crystal, space group, theory, result
Ba2Lu2CuAgS6, Amm2, PET-MAD-S 1.6+D3(BJ) (machine-learned potential), unit cell volume 540.8 Å³; number of formula units Z 2
InGa7, I4/mmm, DFT (r2SCAN), volume of the conventional unit cell 304.0 Å³; number of formula units Z 2
Ti4Sn2O9, C2, DFT (r2SCAN), unit cell volume 431.1 Å³; number of atoms in the cell 30
WC, Fm-3m, DFT (r2SCAN), volume of the unit cell (8 atoms) 83.12 Å³
1T-PdSe2, -, DFT (PBEsol), volume of the unit cell (3 atoms) 57.55 Å³
SrZn2Si2, P-3m1, optB86b-vdW, cell volume 108.7 Å³; number of atoms in the cell 5; volume per atom 21.74 Å³
Ta3WAs4, C2, hybrid DFT (HSE06), volume of the conventional unit cell (Z = 2) 269.2 Å³; volume per atom 16.83 Å³
V2Re2Mo3, C2/m, DFT (PBEsol), unit cell volume (Z = 2) 202.1 Å³
Na2NiOsO6, P21/c, r2SCAN+U, volume of the conventional unit cell 216.0 Å³; number of formula units Z 2
MgHgZn2Se2S2, Cm, r2SCAN+D4, unit cell volume 371.1 Å³; number of formula units Z 2
CoNi4, C2/m, EAM (force field), unit-cell volume 109.5 Å³; number of formula units Z 2; volume per atom 10.95 Å³
rhombohedral perovskite KNbO3, -, HISS, volume of the conventional unit cell (hexagonal axes) 190.7 Å³; number of atoms in the cell 15